Calculated properties

La4Bi2TeSe (P2/m) by r²SCAN+rVV10 => elastic constant C11 98.9 GPa, elastic constant C12 30.8 GPa, elastic constant C13 46.6 GPa, elastic constant C22 101 GPa, elastic constant C23 46.9 GPa, elastic constant C33 85.0 GPa
Co2Sc2O7 (I41/a) by r²SCAN+U => average Bader charge of Co 1.72 e, average Bader charge of Sc 2.14 e, average Bader charge of O -1.10 e
La2RuGa2 (C2/m) by r2SCAN => ρ × λ (worst axis) 42.7 ×10⁻¹⁶ Ω m²
CuCoPdO4 (Imma), absolute temperature 300 K by r²SCAN+U => median MFP of heat-carrying phonons 95 nm, v_median of heat-carrying phonons 3.2 km/s, median τ of heat-carrying phonons 26 ps
BaLa2MnS5 (I4/mcm), absolute temperature 300 K by r2SCAN => κph ∥ a 1.3 W/(m K), lattice thermal conductivity along [010] 1.3 W/(m K), LTC along the c-axis 1.2 W/(m K)
HfZn2 (P63/mmc) by r2SCAN => DOS(EF) (with SOC) 0.22 per eV per atom, atomization energy per atom with SOC 3.27 eV/atom
La2CoF8 (C2/m) by r²SCAN+U => CBM effective mass 27.00 mₑ
MgMoF6 (R-3) by r²SCAN+U shifted to the HSE06 gap => computed absorption onset relative to the band gap 0.06 eV, direct absorption edge (α = 10 μm⁻¹) 5.55 eV, direct absorption coefficient at 589 nm 0.00 per μm, maximum theoretical PV efficiency for a 0.5-micrometer-thick absorber (direct absorption only) 2.8 %
Cd2Sn2Sb3As (C2), conduction-band electrons by HSE06 with spin–orbit coupling => thermopower at 300 K for a doping level of 1e+18 cm⁻³ -73 μV/K, thermopower at 300 K for a doping level of 1e+19 cm⁻³ -34 μV/K
Ga2BP3 (I-4m2) by PET-OMat-S (machine-learned potential) => lowest zone-center optical phonon frequency (negative if imaginary) 97.15 cm⁻¹
Zr5TiIn3 (P63/mcm) by r2SCAN => electric field gradient Vzz at Ti -1.31 ×10²¹ V/m², Ti-site field-gradient asymmetry parameter 0.01, Ti quadrupolar coupling constant CQ (absolute value) 7.81 MHz, highest-frequency Ti NQR line 1.67 MHz, electric field gradient Vzz at In -5.19 ×10²¹ V/m², In-site field-gradient asymmetry parameter 0.12
K3TaS4 (Pnma) by r²SCAN+rVV10 => vibrational contribution to the free energy at 50 K 30 meV/atom, vibrational contribution to the free energy at 100 K 25 meV/atom, vibrational contribution to the free energy at 200 K 2 meV/atom, vibrational contribution to the free energy at 298 K -32 meV/atom, vibrational contribution to the free energy at 600 K -178 meV/atom, vibrational contribution to the free energy at 1000 K -430 meV/atom
C2H3CuN4 (P21/c), holes by r²SCAN with spin–orbit coupling => thermopower at 300 K for a doping level of 1e+18 cm⁻³ 718 μV/K, thermopower at 300 K for a doping level of 1e+19 cm⁻³ 520 μV/K, thermopower at 300 K for a doping level of 1e+20 cm⁻³ 321 μV/K, thermopower at 300 K for a doping level of 1e+21 cm⁻³ 124 μV/K
BaPb3O4 (P-62c) by r2SCAN => Bader volume averaged over Ba sites 25.3 Å^3, Bader volume averaged over Pb sites 27.8 Å^3, Bader volume averaged over O sites 14.8 Å^3
β-Ga2O3, spin-restricted by r2SCAN => density 5.93 g/cm^3, E_coh 4.93 eV/atom [experiment: Ga2O3 (C2/m): cohesive energy 4.94 eV per atom (heats of formation); Ga2O3 (β, C2/m): density 5.94 g/cm³]
C11H11NO6 (P-1) by r²SCAN+rVV10 => average Bader charge of C 0.33 e, average Bader charge of H 0.18 e, average Bader charge of O -0.99 e, average Bader charge of N 0.35 e
CsZnPdF5 (Imma) by r2SCAN => CBM effective mass 2.10 mₑ
Na5TcO6 (C2/m) by r2SCAN => Bader volume averaged over Na sites 7.9 Å^3, Bader volume averaged over Tc sites 8.5 Å^3, Bader volume averaged over O sites 15.5 Å^3
ScBiO3 (C2/m) by HSE06 => unit-cell edge length a 11.08 Å, b-axis length 3.968 Å, c 6.570 Å, density 6.995 g/cm^3, ⟨dNN⟩ 2.096 Å, β (conventional cell) 96.97 °
YbAu2 (I4/mmm), Ta replacing Yb, sublattice concentration 1/9 by r2SCAN (remark: doubtful) => density of states N(E) averaged over approximately EF ± 0.4 eV 4.566 states/eV per atom
wurtzite LaN (P63mc) by r2SCAN => shear modulus μ 21 GPa, elastic modulus 58 GPa
NaH2PO4 (P21/c) by r2SCAN => NN H–O separation 1.00 Å, NN P–O separation 1.50 Å, NN Na–O separation 2.33 Å
La8Cu7O19 (C2/c) by r²SCAN+U => enthalpy of formation -2.5 eV/atom
Mn3AlTe6 (Pm) by r²SCAN+rVV10 => DOS(EF) (with SOC) 0.35 per eV per atom